Formula; Symmetry; Functional; Result
TiCoNi2Si2; P21/m; HSE06; DOS within ~0.4 eV of EF 0.401 states/eV per atom
Ti5TaIn4; P4/mmm; r²SCAN; DOS within ~0.4 eV of EF 0.869 states/eV per atom
ordered Cu2HgSn0.5Ge0.5O4; Amm2; r²SCAN; DOS within ~0.4 eV of EF 0.404 states/eV per atom
Sc4Pb5Ge3; Cm; r²SCAN; "DOS within ~0.4 eV of EF 0.502 states/eV per atom; modulus of rigidity (Hill average) 29.82 GPa; Young's modulus (Voigt–Reuss–Hill average) 77.63 GPa; frequency of the highest optical mode at Γ in the computed cell 223.1 cm⁻¹; excess enthalpy over a mechanical mixture of Cmcm ScGe2 and Cmcm ScPb2 87.42 meV per atom; νH 0.302"